crystal, space group, case, functional, remark, result
Ba₂AgAu₄Sn₃, "P-4m2, tetragonal", -, r2SCAN meta-GGA, -, "ħω_p (intraband, unscreened) 4.15 eV; smallest eigenvalue of the unscreened plasma frequency tensor 3.06 eV; lowest plasmon energy 10.59 eV; −ε_1/ε_2 at 633 nm 0.03; solar absorptance α_s (opaque) 41 %; luminous transmittance T_lum for a 10 nm thin film 24 %"
Gd₂Ni₂In(0 0 1) surface, "Cmmm, orthorhombic", "terminated by a half-occupied layer of Gd, with Ni₂In beneath", r2SCAN meta-GGA, -, on-site magnetic moment μ of the outermost Gd atoms 7.09 Bohr magnetons
SiO₂ (001) (P4₁2₁2) with a Nb₃Sn (100) (Pm-3n) overlayer, -, -, r2SCAN+rVV10 with HSE06 band edges, this method failed a lab check: a barrier's change between two metals on one substrate, n-type SBH 2.99 eV; p-type SBH 4.56 eV
Rb₂AgPbF₆, "Fm-3m, cubic", -, r2SCAN meta-GGA, -, spectral position of the reflectivity minimum 520 nm; reflectivity at the dip wavelength 0.0 %